Computed values

Compound, Symmetry, Method, Remark, Undoped conductivity over relaxation time (600 K) [×10¹⁸ per Ω m s], Undoped conductivity over relaxation time (900 K) [×10¹⁸ per Ω m s]
CuSc5S8, F-43m, r2SCAN + spin-orbit coupling, "The undoped crystal's own electrons and holes change the coefficient by 10 μV/K or more up to 10¹⁸ per cm³ at 900 K, and the second set's often at heavier doping and lower temperature too. Those values hang on the gap, and on giving electrons and holes the same relaxation time. r2SCAN usually makes a gap too narrow. HSE06 gives these bands a gap of 2.09 eV", 0.00013, 0.012